Computed values

At the r²SCAN level, the (116) facet of ScPd₂Si₂ (I4/mmm, no. 139) shows a surface energy of 1.46 J/m2.
At the GGA-PBEsol level, the (11-20) facet of Cu₅Ge (R32, no. 155) shows a surface energy of 1.30 J/m2.
At the r²SCAN level, the (100) facet of ZnAlAsS (Pmn2₁, no. 31) shows a surface energy of 0.67 J/m2.
At the r²SCAN level, the (001) facet of Zr₃Se₄ (C2/m, no. 12) (11.8 Å thin film) shows a surface energy of 1.28 J/m2.
At the r²SCAN level, the (010) facet of Hf₃BN₂ (Immm, no. 71) (Hf₃BN₂ termination above Hf₃BN₂) shows a surface energy of 1.67 J/m2.
At the r²SCAN level, the (100) surface of AgInGeS4 (I-4) shows a surface energy of 0.79 J/m2.
According to r²SCAN, the (100) facet of Y₈Ni₈RuBi₇ (F-43m, no. 216) has a surface energy of 1.26 J/m2.
At the r²SCAN level, the (101) facet of FeB-type hafnium monoboride (Pnma, no. 62) shows a surface energy of 2.62 J/m2.
At the r²SCAN level, the (021) surface of La2Rh2Sn (C2/c) shows a surface energy of 0.99 J/m2.
At the r²SCAN level, the (210) facet of LiNiAl₂ (Fm-3m, no. 225) (NM calculation) shows a surface energy of 1.54 J/m2.
According to r²SCAN, the (100) facet of FrCuO₂ (Cmcm, no. 63) (5.5 Å thin film) has a surface energy of 0.15 J/m2.
According to r²SCAN, the (110) facet of WMoO₆ (Amm2, no. 38) (remark: perhaps lowered by a distortion) has a surface energy of 0.56 J/m2.
According to GGA-PBEsol, the (0001) facet of RuNi₂Cu₂ (R-3m, no. 166) (10.2 Å thin film) has a surface energy of 1.63 J/m2.
According to r²SCAN+rVV10, the (100) facet of Tl₄SnS₄ (P2/m, no. 10) has a surface energy of 0.22 J/m2.
At the r²SCAN level, the (121) facet of Zn₂GeSiAs₄ (I-4, no. 82) shows a surface energy of 0.85 J/m2.
According to r²SCAN, the (311) facet of Ba₂PbTiO₆ (Fm-3m, no. 225) has a surface energy of 0.99 J/m2.